DFT results

Pb2FeNbO6 [P4/mmm]
functional: WC
remark: another spin order may be lower
magnetic moment per formula unit: 4.19 μB

BaAg4O3 [I-4]
functional: r2SCAN meta-GGA
magnetic moment: 0.00 μB per formula unit

HfMoSb4 [Cm]
functional: DFT (PBE)
magnetic moment per formula unit: 0.00 μB

Mg2ZnBe2Se5 [C2]
functional: r2SCANh
net moment per formula unit: 0.00 μB